Within r2SCAN+rVV10, neutral V$_{\mathrm{Cd}}$ in monoclinic C$_6$H$_8$CdCl$_2$N$_2$ (space group P2$_1$/m, #11) (Cd-rich conditions) is found to have a unrelaxed formation energy of 4.83 eV and a change of net moment of 2 μB.
Neutral V$_{\mathrm{Mg}}$ in hcp magnesium (space group P6$_3$/mmc, #194) (Mg-rich conditions) was studied in DFT-r2SCAN, where its unrelaxed formation energy equals 0.97 eV.
Neutral V$_{\mathrm{Al}}$ in cubic ordered Ga$_{0.25}$Al$_{0.75}$P (space group P$\bar{4}$3m, #215) (Al-rich conditions) was studied in DFT-r2SCAN, where its unrelaxed formation energy equals 5.46 eV and its change of net moment equals 3 μB.
Neutral V$_{\mathrm{O}}$ in orthorhombic LuCuO$_3$ (space group Pnma, #62) (8d site (0.15, 0.55, 0.7), O-rich conditions) was studied in DFT-r2SCAN, where its unrelaxed formation energy equals 2.71 eV and its change of net moment equals 0.1 μB.